Computed values

* SrCaMgP2 (space group Cmc21), holes: HSE06 with spin–orbit coupling thermopower S with 1e+18 carriers/cm³ at 300 K 442 uV/K, thermopower S with 1e+19 carriers/cm³ at 300 K 249 uV/K, thermopower S with 1e+20 carriers/cm³ at 300 K 95 uV/K, thermopower S with 1e+21 carriers/cm³ at 300 K 43 uV/K
* Cu1 In1 S1 Se1 (space group I2_12_12_1), electrons: HSE06 with spin–orbit coupling thermopower S with 1e+18 carriers/cm³ at 300 K -222 uV/K, thermopower S with 1e+19 carriers/cm³ at 300 K -78 uV/K, thermopower S with 1e+20 carriers/cm³ at 300 K -23 uV/K